Simulation summary

Zn3MnF8 (Cm); r2SCAN+U; largest sphere-integrated spin magnetic moment 4.10 Bohr magnetons
GaAlSb2 (I-42d), vacant Ga site; r2SCAN+rVV10 with HSE06 band edges (remark: further charges may be stable); number of unpaired electrons in the +1 charge state 0.00; number of unpaired electrons in the -1 charge state 0.00; number of unpaired electrons in the -2 charge state 1; number of unpaired electrons in the -3 charge state 0.00
K2PtCl6-type Rb2TiCl6; r2SCAN+rVV10; specific heat at constant volume at 298 K 0.490 J/(g K)
Ti2HfIn (Cmmm); r2SCAN; cell volume per atom 19.4 A^3/atom
HgCd3Te4 (P-43m); r2SCAN with spin–orbit coupling (remark: The undoped crystal's own electrons and holes change the coefficient by 10 μV/K or more up to 10¹⁸ per cm³ at 600 K and up to 10¹⁹ at 900 K, and the second set's often at heavier doping and lower temperature too. Those values, of which some even have their sign reversed, hang on the gap, and on giving electrons and holes the same relaxation time. r2SCAN usually makes a gap too narrow. HSE06 gives these bands a gap of 0.82 eV); thermopower S (undoped, T = 300 K) -626 μV/K; thermopower S (undoped, T = 600 K) -305 μV/K; thermopower S (undoped, T = 900 K) -201 μV/K
DyCu3Mn4O12 (Im-3); HSE06 (remark: 4f levels left out); theoretical spin-resolved band gap (one channel) 3.35 eV
CaTa2O6 (Pnma), (201) surface, ending in 2 O over 2 O and Ca, from the bulk band edges; r2SCAN; surface electron affinity χ 2.72 eV
SrCaFe2O5 (Pna21); r2SCAN+U; cell volume per atom 13.0 A^3/atom
Rb2MgTe2 (Ibam); r2SCAN+rVV10; per-axis rms displacement of Rb atoms from equilibrium at 298 K 0.177 Å; per-axis rms displacement of Mg atoms from equilibrium at 298 K 0.146 Å; per-axis rms displacement of Te atoms from equilibrium at 298 K 0.157 Å
half-Heusler NbIrSn, n-type carriers; HSE06 with spin–orbit coupling; peak τ-scaled power factor σS²/τ at 300 K 7.4 ×10¹⁰ W/(m K² s); peak τ-scaled power factor σS²/τ at 600 K 20 ×10¹⁰ W/(m K² s); peak τ-scaled power factor σS²/τ at 900 K 45 ×10¹⁰ W/(m K² s)
Cu2SeS3 (P21); r2SCAN+rVV10, for the best-conducting or the mean polarisation; Epl of the lowest plasmon mode (best-conducting or average polarization) 1.81 eV
Cu2CdSnTe4 (I-42m); r2SCAN+rVV10; N(EF) with SOC 0.006 per eV per atom
BaCa2F6 (C2/m); r2SCAN; C46 5.6 GPa
MoNi2Rh (Pmmn); r2SCAN; interband ε2 at 0.5 eV 72; interband ε2 at 0.75 eV 56; interband ε2 at 1 eV 53; interband ε2 at 1.25 eV 54; interband ε2 at 1.5 eV 55; interband ε2 at 2 eV 50
Sc7Ge2Te2 (Imm2); HSE06 (remark: doubtful: it includes the strain energy of another functional's geometry); E_f -0.92 eV atom⁻¹
α-P3N5 (C2/c), hole-type charge carriers; r2SCAN with spin–orbit coupling; thermopower at 900 K for a doping level of 1e+18 cm⁻³ 672 μV/K; thermopower at 900 K for a doping level of 1e+19 cm⁻³ 474 μV/K; thermopower at 900 K for a doping level of 1e+20 cm⁻³ 283 μV/K
V9Cu (Cmmm); r2SCAN; shear modulus G 24.2 GPa; modulus of elasticity in tension 69.6 GPa; Poisson's coefficient ν 0.44; mass per unit volume 6.63 g/cc; bulk modulus (K) 189 GPa; universal anisotropy index A^U 28
CuMnPu2O8 (Cmmm); r2SCAN; theoretical electronic band gap 0.00 eV
Pd8Si2Bi (C2/m); r2SCAN; abs. cross section per particle volume (small sphere in water, 400–700 nm) 19 μm²/μm³; abs. cross section per particle volume (small sphere in water, 700–1350 nm) 5.7 μm²/μm³
monoclinic Ba2BiTaO6, (010) plane strained biaxially by -1.5%; r2SCAN; hole effective mass mh* harmonically averaged over directions 0.399 m_0; E(ε) − E(0) 6.114 meV/atom; direction-averaged in-plane stress σip (positive for tension) -3.991 GPa
Na2Tl3InI6 (C2/m); r2SCAN+rVV10; cell volume per atom 38.7 A^3/atom
double perovskite Ca2MgTeO6, n-type carriers; HSE06 with spin–orbit coupling; peak τ-scaled power factor σS²/τ at 300 K 3.0 ×10¹⁰ W/(m K² s); peak τ-scaled power factor σS²/τ at 600 K 8.1 ×10¹⁰ W/(m K² s); peak τ-scaled power factor σS²/τ at 900 K 14 ×10¹⁰ W/(m K² s)
TlAlO2 (Fd-3m); HSE06; theoretical minimum direct band gap 3.71 eV; theoretical band gap in the presence of spin-orbit coupling 2.87 eV; theoretical direct gap Eg,dir with spin-orbit coupling included 2.87 eV
NiCoCl4 (P2/m); r2SCAN+U+rVV10; energy above hull (E_hull) 2 meV/atom; mass per unit volume 3.51 g/cc